Formula & Symmetry & Case & Theory & Result \\
\hline
CaYN3 & Cm & - & r2SCAN meta-GGA & largest atomic moment 0.24 μB; magnetisation 0.00 T; lead of parallel spins over the best other order -47 meV per magnetic atom \\
vulcanite CuTe & Pmmn & sheet, 2 layers & r2SCAN+D3(BJ) & cleavage energy 0.43 J/m2 \\